r²SCAN gives BaCu2(PO4)2 in P-1 a stiffness coefficient c44 of 40.7 GPa, a stiffness coefficient c55 of 36.0 GPa, a stiffness coefficient c66 of 54.9 GPa, a stiffness coefficient c14 of 8.0 GPa, a stiffness coefficient c15 of 16.9 GPa and a stiffness coefficient c16 of 38.0 GPa.
r²SCAN gives PuZn2 in Fd-3m a stiffness coefficient c11 of 136 GPa, a stiffness coefficient c12 of 36.7 GPa and a stiffness coefficient c44 of 36.1 GPa.
r2SCAN+rVV10 and r2SCAN predicts that TlAgTeO3 in No. 45 has a stiffness coefficient c11 of 51.1 GPa, a stiffness coefficient c12 of 23.2 GPa, a stiffness coefficient c13 of 22.6 GPa, a stiffness coefficient c22 of 62.3 GPa, a stiffness coefficient c23 of 21.1 GPa and a stiffness coefficient c33 of 44.3 GPa.
r²SCAN predicts that cadmium orthosilicate in No. 70 has a stiffness coefficient c11 of 196 GPa, a stiffness coefficient c12 of 70.1 GPa, a stiffness coefficient c13 of 136 GPa, a stiffness coefficient c22 of 167 GPa, a stiffness coefficient c23 of 83.3 GPa and a stiffness coefficient c33 of 288 GPa.
r2SCAN+rVV10 predicts that Co2TaTe2 in No. 62 has a stiffness coefficient c11 of 48.8 GPa, a stiffness coefficient c12 of 20.3 GPa, a stiffness coefficient c13 of 17.6 GPa, a stiffness coefficient c22 of 153 GPa, a stiffness coefficient c23 of 42.8 GPa and a stiffness coefficient c33 of 176 GPa.
r²SCAN gives lithium tetrafluoroberyllate in No. 148 a stiffness coefficient c15 of -0.7 GPa.
r²SCAN predicts that Mg2SnGeP4 in I-4 has a stiffness coefficient c11 of 99.1 GPa, a stiffness coefficient c12 of 49.6 GPa, a stiffness coefficient c13 of 54.5 GPa, a stiffness coefficient c33 of 86.8 GPa, a stiffness coefficient c44 of 45.5 GPa and a stiffness coefficient c66 of 39.6 GPa.
r²SCAN gives lithium triniobate in No. 14 a stiffness coefficient c44 of 66.7 GPa, a stiffness coefficient c55 of 54.2 GPa, a stiffness coefficient c66 of 74.1 GPa, a stiffness coefficient c15 of -6.9 GPa, a stiffness coefficient c25 of -10.4 GPa and a stiffness coefficient c35 of -5.3 GPa.
r²SCAN gives Y3Ag2Au in No. 123 a stiffness coefficient c11 of 118 GPa, a stiffness coefficient c12 of 61.7 GPa, a stiffness coefficient c13 of 60.3 GPa, a stiffness coefficient c33 of 114 GPa, a stiffness coefficient c44 of 34.6 GPa and a stiffness coefficient c66 of 34.3 GPa.
r²SCAN predicts that BaAg2Sn in No. 166 has a stiffness coefficient c11 of 93.1 GPa, a stiffness coefficient c12 of 37.0 GPa, a stiffness coefficient c13 of 19.2 GPa, a stiffness coefficient c33 of 57.5 GPa, a stiffness coefficient c44 of 14.1 GPa and a stiffness coefficient c14 of 3.3 GPa.
r²SCAN predicts that YSc3Ni8 in P3m1 has a stiffness coefficient c11 of 230 GPa, a stiffness coefficient c12 of 109 GPa, a stiffness coefficient c13 of 99.3 GPa, a stiffness coefficient c33 of 237 GPa, a stiffness coefficient c44 of 46.3 GPa and a stiffness coefficient c14 of 1.3 GPa.
r²SCAN gives Nb5N6 in P63/mcm a stiffness coefficient c11 of 509 GPa, a stiffness coefficient c12 of 190 GPa, a stiffness coefficient c13 of 163 GPa, a stiffness coefficient c33 of 544 GPa and a stiffness coefficient c44 of 158 GPa.